* half-Heusler hafnium nickel tin [F-43m]: DFT (LDA) conventional cell volume 215.5 Å³, number of atoms in the cell 12
* MgCd2S3 [P-3m1]: DFT-r2SCAN conventional cell volume (Z = 1) 116.9 Å³, volume per atom 19.48 Å³
* tetragonal Lu2ScInO [P4/mmm]: optB88-vdW conventional cell volume (5 atoms) 95.89 Å³
* trigonal InGaSSe [P3m1]: DFT (LDA) conventional cell volume 97.64 Å³, number of formula units Z 1, volume per atom 24.41 Å³
* monoclinic CsCuCdSeS [C2/m]: r2SCAN+rVV10 conventional cell volume 553.0 Å³, number of atoms in the cell 20, volume per atom 27.65 Å³
* hexagonal Ni2SnSb [P-6m2]: vdW-DF2 conventional cell volume (4 atoms) 79.71 Å³
* tetragonal Fe5PtZnNi3 [P4mm]: PET-OMat-S (machine-learned potential) conventional cell volume 121.1 Å³, number of formula units Z 1, volume per atom 12.11 Å³
* orthorhombic Ca2Ge3 [Cmcm]: DFT-r2SCAN conventional cell volume 481.8 Å³, number of formula units Z 4, volume per atom 24.09 Å³
* orthorhombic SrTiCu [Imma]: DFT-r2SCAN conventional cell volume (12 atoms) 272.5 Å³
* trigonal GaAl2 [P-3m1]: MACE-MPA-0 (machine-learned potential) conventional cell volume (Z = 2) 102.9 Å³
* tetragonal NaAlPo2 [I4/mcm]: vdW-DF-C09 conventional cell volume 489.2 Å³, number of formula units Z 4
* Ti2HfCN2 [Immm]: DFT-PBEsol conventional cell volume (12 atoms) 123.4 Å³
* trigonal PdCrSe3 [P-31m]: r2SCAN+rVV10 conventional cell volume (Z = 2) 196.5 Å³, volume per atom 19.65 Å³
* monoclinic lithium zinc germanate [C2/m]: DFT-PBEsol conventional cell volume 142.9 Å³, number of atoms in the cell 16, volume per atom 8.934 Å³
* L10 NiZn: DFT-PBEsol conventional cell volume 22.57 Å³, number of atoms in the cell 2
* hexagonal magnesium orthosilicate [P6_3mc]: DFT-PBE conventional cell volume (Z = 2) 153.9 Å³